Computed values

| compound | space group | functional | result |
|---|---|---|---|
| Pr3BiO7 | Cmcm | DFT-r2SCAN | electron effective mass along [010] 0.66 m₀; a-axis electron effective mass 0.74 m₀; me*[001] 0.81 m₀ |
| Rb2BaH4 | I-42d | DFT-r2SCAN | effective mass of conduction electrons within the a–b plane 0.99 m₀; me*[001] 1.2 m₀ |
| SrInAlS4 | Cmcm | r2SCAN+rVV10 | me*[001] 0.19 m₀; electron effective mass along [010] 0.42 m₀; a-axis electron effective mass 0.50 m₀ |
| CsAgSrBr4 | P21/m | r2SCAN+rVV10 | electron m* at 7° relative to the c axis 0.37 m₀; electron effective mass along [010] 0.38 m₀; me* (7° from a*) 0.41 m₀ |
| Sr4SnTe5 | I4 | r2SCAN+rVV10 | effective mass of conduction electrons within the a–b plane 20 m₀; me*[001] 0.085 m₀ |
| BaPt2Se3 | P41212 | r2SCAN+rVV10 | effective mass of conduction electrons within the a–b plane 1.4 m₀; me*[001] 0.50 m₀ |
| C10H5Cl2NO2 | P-1 | r2SCAN+rVV10 | effective electron mass at 4° to the a direction 5.3 m₀; electron m* at 9° relative to the c axis 16 m₀; electron effective mass at 5° from the normal to the ac plane 46 m₀ |
| NaNpOsO6 | P-31c | DFT-r2SCAN | effective mass of conduction electrons within the a–b plane 6.3 m₀ |